Calculations on HfW2VC4 (I4/mmm) with DFT-PBEsol yield a volume of the unit cell (16 atoms) of 165.1 Å³. With DFT (LDA), we obtain for AlB₂As₃ (#119) a unit cell volume (Z = 2) of 191.9 Å³ and a volume per atom of 15.99 Å³. With MACE-MPA-0+D3(BJ) (machine-learned potential), we obtain for silver carbonate (#194) a unit cell volume (12 atoms) of 169.5 Å³. Calculations on Cr2PdPt (P4/mmm) with DFT-PBE yield a unit-cell volume of 57.00 Å³ and a number of atoms in the cell of 4.